First-principles data

Sr₃ScAl₂O₈ in C2/c by DFT-HSE06 -> calculated E_gap 2.23 eV
In₅SnO₈ in F4̄3m by r2SCAN+rVV10 -> formation energy -1.65 eV/atom
BaSr₂AlO₄F in I4/mcm by DFT-r2SCAN -> Vzz(O) -2.15 ×10²¹ V/m², asymmetry parameter η of the O EFG tensor 0.24, O quadrupolar coupling constant CQ (absolute value) 1.33 MHz, frequency of the uppermost O NQR line 0.394 MHz, Vzz(F) -0.25 ×10²¹ V/m², asymmetry parameter η of the F EFG tensor 0.00
SrAu2 in Imma by DFT-r2SCAN -> EPC constant λ 0.31, partial λ of the lowest three phonon branches relative to λ_tot 44 %, superconducting critical temperature Tc 0.00 K, superconducting Tc from anisotropic theory 0.00 K, electronic specific heat coefficient γ including electron-phonon enhancement 2.6 mJ/(K² mol of formula units), Fermi-level density of states g(EF) summed over spin 0.28 per eV per atom
C₇H₂BrCl₂N in P2₁/c by r2SCAN+rVV10 -> Vzz(N) -8.08 ×10²¹ V/m², asymmetry parameter η of the N EFG tensor 0.13, N quadrupolar coupling constant CQ (absolute value) 3.99 MHz, frequency of the uppermost N NQR line 3.12 MHz, Vzz(Br) 79.1 ×10²¹ V/m², asymmetry parameter η of the Br EFG tensor 0.14
Sc2ZrN3 in Immm by DFT-r2SCAN -> ΔSC 0.036 meV, London penetration depth λL 41 nm, coherence length ξ 3700 nm, electronic specific heat coefficient γ including electron-phonon enhancement 3.6 mJ/(K² mol of formula units), Fermi-level density of states g(EF) summed over spin 0.19 per eV per atom, ħω_p 5.6 eV
YPd₄GaAl₂ in R3̄m by DFT-r2SCAN -> C11 219 GPa, C12 102 GPa, C13 89.7 GPa, C33 135 GPa, C44 50.4 GPa, C14 -4.9 GPa
CaLaRhAu in Amm2 by DFT-r2SCAN -> frequency of the uppermost La NQR line 2.48 MHz, Vzz(Rh) -6.80 ×10²¹ V/m², asymmetry parameter η of the Rh EFG tensor 0.55